When ThCo2As2 in P4/nmm is calculated with r2SCAN meta-GGA, the elastic stiffness constant C11 is 254 GPa, the elastic stiffness constant C12 is 93.4 GPa, the elastic stiffness constant C13 is 116 GPa, the elastic stiffness constant C33 is 267 GPa, the elastic stiffness constant C44 is 93.9 GPa and the elastic stiffness constant C66 is 69.5 GPa.
When Hf2Rh5PtB in P4/mmm is calculated with r2SCAN meta-GGA, the r²SCAN fraction of the positive part of CTE(300 K) compensated by modes with γ_i < 0 is 0.00 %, the orientationally averaged coefficient of linear thermal expansion α_L at 300 K from fully quasiharmonic r²SCAN calculations is 8.0 ppm/°C and the abs(mean α_L(300–1000 K) − 8 × 10⁻⁶/K) by r²SCAN is 0.2 ppm/°C.
When NiAuZn2 in I4/mmm is calculated with r2SCAN meta-GGA (remark: metallic, and in good metals electrons carry most of the heat), the B/G ratio is 3.47, the longitudinal speed of sound is 4.25 km s⁻¹, the transverse acoustic velocity is 1.94 km s⁻¹, the average sound speed v_avg is 2.19 km s⁻¹, the Debye temp. is 273 K and the amorphous limit of the lattice thermal conductivity is 0.80 W/mK.
When AgCrO3F in C2/m is calculated with r2SCAN meta-GGA, the optical permittivity ε_opt is 4.11, the vibrational part of the static dielectric constant is 2.82, the refractive index is 2.03, the birefringence is 0.348, the sub-bandgap reflectance is 0.115 and the electronic polarisability is 10.7 Å³ per formula unit.
We ran r²SCAN+rVV10 on CsTlCu2Se2 in Cmcm and found that its number of 5p electrons per cesium atom in filled states is 5.9, its mean energy of the filled cesium 5p states measured from the valence band edge is -8.41 eV, its number of 6s electrons per thallium atom in filled states is 1.9, its mean energy of the filled thallium 6s states measured from the valence band edge is -5.05 eV, its number of 6p electrons per thallium atom in filled states is 1.2 and its number of 3d electrons per copper atom in filled states is 9.7.
When Ba3GeAs4 in Pnma is calculated with r²SCAN+rVV10, the m_h* along b is 0.47 m0, the hole effective mass along the c axis is 0.96 m0 and the m*_h,a is 1.1 m0.
We ran r2SCAN meta-GGA on LaRu4P3 in P4/mmm and found that its interband contribution to ε_2 at 0.5 eV is 47, its interband contribution to ε_2 at 0.75 eV is 50, its interband contribution to ε_2 at 1 eV is 34, its interband contribution to ε_2 at 1.25 eV is 21, its interband contribution to ε_2 at 1.5 eV is 17 and its interband contribution to ε_2 at 2 eV is 13.
We ran SCAN+rVV10 on a neutral Pd vacancy (site 1 of 2) in CaYPd6 in P-6m2 (24-atom cell, from the pure elements) (remark: doubtful: it includes the strain energy of another functional's geometry) and found that its ΔE_f is 1.23 eV.
When cubic Dy2O3 is calculated with r2SCAN meta-GGA, the single-axis rms displacement u_rms (Dy, 298 K) is 0.062 Å and the single-axis rms displacement u_rms (O, 298 K) is 0.074 Å.
When a vacancy on the Ta sublattice in BiTaO4 in Pnna is calculated with r²SCAN with HSE06 band edges, the ε(0/-2) − E_v is 1.34 eV, the E_c − ε(0/-2) is 3.11 eV, the ε(-2/-3) − E_v is 1.65 eV and the E_c − ε(-2/-3) is 2.80 eV.
When La2Rh2Ag in P4/mbm is calculated with r2SCAN meta-GGA, the number of 4d electrons per silver atom in filled states is 9.8 and the E_F-referenced center of mass of the occupied Ag 4d partial DOS is -4.91 eV.
We ran r2SCAN meta-GGA on eta-MgZn2 in P63/mmc and found that its ω_p (E ∥ a) is 5.3 eV and its c-axis plasma frequency is 5.3 eV.
When cubic Laves phase YCo2 in Fd-3m is calculated with r2SCAN meta-GGA, the number of 4d electrons per yttrium atom in filled states is 2.4, the E_F-referenced center of mass of the occupied Y 4d partial DOS is -2.39 eV, the number of 3d electrons per cobalt atom in filled states is 7.8 and the E_F-referenced center of mass of the occupied Co 3d partial DOS is -2.20 eV.
We ran r2SCAN meta-GGA on LaRhP2 in R-3m and found that its interband contribution to ε_2 at 0.5 eV is 26, its interband contribution to ε_2 at 0.75 eV is 29, its interband contribution to ε_2 at 1 eV is 27, its interband contribution to ε_2 at 1.25 eV is 25, its interband contribution to ε_2 at 1.5 eV is 24 and its interband contribution to ε_2 at 2 eV is 19.
We ran r²SCAN+rVV10 on CrMo2Te4Se2 in R3m and found that its magnetization M is 0.00 μ_B/atom.
When I-42d ZnSnAs2(101) on I-42d CdSnP2(101), fit 3 is calculated with r²SCAN+rVV10 (remark: not checked against measurements), the band offset VBM(ZnSnAs2) − VBM(CdSnP2) is 0.40 eV and the band offset CBM(ZnSnAs2) − CBM(CdSnP2) is -0.16 eV.
We ran r2SCAN meta-GGA on Sr2SmCu2TaO8 in P4/mmm and found that its in-plane (ab) electron effective mass is 0.80 m0 and its conduction-band effective mass along c is 2.3 m0.
When Nd4NiGa18 in I4/mmm is calculated with r2SCAN meta-GGA, the ΔH_f is -0.48 eV/atom.
When Li5ReO5 in C2/m is calculated with HSE06 hybrid DFT, the computed band gap is 1.42 eV.
When ordoñezite (ZnSb2O6) is calculated with r2SCAN meta-GGA, the average phonon frequency of the Zn atoms is 181 cm-1, the average phonon frequency of the Sb atoms is 241 cm-1 and the average phonon frequency of the O atoms is 474 cm-1.
We ran HSE06 hybrid DFT on CrN2 in P63/mmc and found that its computed band gap is 0.72 eV.
We ran a learned potential on a-GeSiAsSe (atomic ratio Ge:Si:As:Se = 6:15:33:46) and found that its dens. is 3.820 g/cm^3, its atomic density is 33.046 atoms/nm³ and its average CN is 2.755.
When Rb2Mn2(SO4)3 langbeinite is calculated with HSE06 hybrid DFT, the computed band gap is 6.24 eV.
When AgCdSn in I4mm is calculated with DFT (PBEsol), the ΔH_f is 0.01 eV/atom.
When the Ti2In5 (110) surface in P4/mbm (2 In (out of TiIn2) termination above Ti (out of TiIn2) and 2 In) is calculated with r2SCAN meta-GGA, the displacement of surface indium atoms away from the middle of the slab is 0.06 Å.
When KInUCl6 in P-31c is calculated with r²SCAN+U, the m_h (∥ ab) is 3.3 m0 and the hole effective mass along the c axis is 33 m0.
We ran r2SCAN meta-GGA on CaMgSi2P4 in I-4 and found that its Fröhlich α (electrons) is 0.675, its polaron binding energy for electrons is 24 meV, its polaron-renormalized electron effective mass is 0.57 m0, its α_h is 0.698, its binding energy of the hole polaron is 26 meV and its m_pol (holes) is 0.63 m0.
We ran r2SCAN meta-GGA on the MoNiP8 (10-10) surface in P-31c (ISPIN = 1) and found that its surface energy is 1.14 J/m^2.
We ran r2SCAN meta-GGA on Ta2Ru3 in I4/mmm and found that its CIELAB lightness is 79, its CIE 1976 a* coordinate is 0.00, its b* (CIELAB color) is 1 and its C*_ab is 1.
We ran G₀W₀@r²SCAN on WGe2 in I4/mmm and found that its G0W0 electron lifetime at 2 eV is 16.2 fs, its inelastic mean free path (IMFP) of 2 eV electrons from G₀W₀ is 10.0 nm, its inelastic mean free path (IMFP) of 5 eV electrons from G₀W₀ is 2.6 nm, its G0W0 quasiparticle lifetime of holes 2 eV below the Fermi level is 15.9 fs and its inelastic scattering length of holes at 2 eV in the G0W0 approximation is 6.8 nm.
We ran r²SCAN+rVV10 on the CdBeS2 (102) surface in I-42d and found that its surface energy is 0.67 J/m^2.
We ran r2SCAN meta-GGA on Sc8Fe2Rh in C2/m and found that its Sc-3d N(E_F) per eV per Sc atom is 0.67, its Fe-3d N(E_F) per eV per Fe atom is 0.46 and its Rh-4d N(E_F) per eV per Rh atom is 0.11.